compound  space group  theory  logarithmically averaged phonon energy ħω_log [meV]  r2SCAN-calculated λ × mean-squared phonon energy [meV²]
Sc₂MgO  P6₃/mmc  r²SCAN  25.7  274